Computed values

According to r2SCAN + spin-orbit coupling, holes in Hg2(H4TeO6)(H6TeO6)·2H2O (P-1) has a highest power factor over relaxation time (300 K) of 8.5 ×10¹⁰ W/(m K² s), a highest power factor over relaxation time (600 K) of 12 ×10¹⁰ W/(m K² s) and a highest power factor over relaxation time (900 K) of 12 ×10¹⁰ W/(m K² s).
According to HSE06 + spin-orbit coupling, free holes in ordered Mg0.5Cd0.5Te (I-42d) has a highest power factor over relaxation time (300 K) of 6.9 ×10¹⁰ W/(m K² s), a highest power factor over relaxation time (600 K) of 20 ×10¹⁰ W/(m K² s) and a highest power factor over relaxation time (900 K) of 37 ×10¹⁰ W/(m K² s).